DFT results

## I4/mmm Sr2ZnN2(001) on F-43m InAs(100)
r²SCAN+rVV10 with HSE06 band edges results
valence-band edge of Sr2ZnN2 above that of InAs: 0.272 eV
conduction-band edge of Sr2ZnN2 above that of InAs: 1.60 eV

## GaGeTe (0001) (R-3m)/Cu2S (102) (P43212) heterojunction
r²SCAN+rVV10 with HSE06 band edges results
valence-band edge of GaGeTe above that of Cu2S: 0.12 eV
conduction-band edge of GaGeTe above that of Cu2S: -0.40 eV

## MgGeAs2 (100) (I-42d)/AlAs (100) (F-43m) heterojunction, fit 2
hybrid DFT (HSE06) results
remark: not checked against measurements
valence-band edge of MgGeAs2 above that of AlAs: 0.17 eV
conduction-band edge of MgGeAs2 above that of AlAs: -0.28 eV

## GeTe (111) (Fm-3m)/Sb2Te2Se (0001) (R-3m) heterojunction
r²SCAN+rVV10 with HSE06 band edges results
valence-band edge of GeTe above that of Sb2Te2Se: 0.525 eV
conduction-band edge of GeTe above that of Sb2Te2Se: 0.600 eV

## CuAlS2 (110) (I-42d)/CaGa2As2 (10-14) (R-3m) heterojunction
r²SCAN+rVV10 with HSE06 band edges results
valence-band edge of CuAlS2 above that of CaGa2As2: -1.83 eV
conduction-band edge of CuAlS2 above that of CaGa2As2: 0.906 eV

## AgAlSe2 (103) (I-42d)/AgGaSe2 (103) (I-42d) heterojunction, fit 4
r²SCAN+rVV10 results
remark: not checked against measurements
valence-band edge of AgAlSe2 above that of AgGaSe2: -0.25 eV
conduction-band edge of AgAlSe2 above that of AgGaSe2: 0.71 eV

## InGaSb2 (100) (P-4m2) [zincblende (110)]/AgAlTe2 (110) (I-42d) heterojunction, fit 4
r²SCAN+rVV10 with HSE06 band edges results
remark: this method missed its lab check
valence-band edge of InGaSb2 above that of AgAlTe2: 0.97 eV
conduction-band edge of InGaSb2 above that of AgAlTe2: -0.88 eV

## AlInAs2 (100) (P-4m2) [zincblende (110)]/La2SiO5 (10-1) (P21/c) heterojunction
r²SCAN+rVV10 with HSE06 band edges results
valence-band edge of AlInAs2 above that of La2SiO5: 3.23 eV
conduction-band edge of AlInAs2 above that of La2SiO5: -1.61 eV

## FeAs2 (001) (Pnnm)/CaWO4 (101) (I41/a) heterojunction
r²SCAN+rVV10 with HSE06 band edges results
valence-band edge of FeAs2 above that of CaWO4: 3.05 eV
conduction-band edge of FeAs2 above that of CaWO4: -1.21 eV

## AgBr (100) (Fm-3m)/LaOBr (001) (P4/nmm) heterojunction
r²SCAN+rVV10 with HSE06 band edges results
valence-band edge of AgBr above that of LaOBr: 2.03 eV
conduction-band edge of AgBr above that of LaOBr: -1.05 eV

## RbCl (110) (Fm-3m)/InP (110) (F-43m) heterojunction
r²SCAN+rVV10 with HSE06 band edges results
valence-band edge of RbCl above that of InP: -3.01 eV
conduction-band edge of RbCl above that of InP: 1.90 eV

## Ga2AsP (100) (P-4m2) [zincblende (110)]/CuInS2 (110) (I-42d) heterojunction
r²SCAN+rVV10 results
remark: not checked against measurements
valence-band edge of Ga2AsP above that of CuInS2: -0.04 eV
conduction-band edge of Ga2AsP above that of CuInS2: 1.00 eV

## AgInTe2 (001) (I-42d)/HgCdTe2 (001) (P-4m2) [zincblende (100)] heterojunction
r²SCAN+rVV10 results
remark: not checked against measurements
valence-band edge of AgInTe2 above that of HgCdTe2: 0.21 eV
conduction-band edge of AgInTe2 above that of HgCdTe2: 0.55 eV

## DyCl3 (001) (Cmcm)/AlNbO4 (001) (C2/m) heterojunction
r²SCAN+rVV10 with HSE06 band edges results
remark: 4f levels left out
valence-band edge of DyCl3 above that of AlNbO4: -0.89 eV
conduction-band edge of DyCl3 above that of AlNbO4: -1.22 eV

## P63/mmc LaSeF(10-12) on Pbam Bi2Al4O9(100)
r²SCAN+rVV10 with HSE06 band edges results
valence-band edge of LaSeF above that of Bi2Al4O9: 1.42 eV
conduction-band edge of LaSeF above that of Bi2Al4O9: 0.01 eV

## P-4m2 InGaAs2(112) [zincblende (110)] on P-4m2 AlInP2(112) [zincblende (110)]
r²SCAN+rVV10 results
remark: not checked against measurements
valence-band edge of InGaAs2 above that of AlInP2: 0.68 eV
conduction-band edge of InGaAs2 above that of AlInP2: -0.89 eV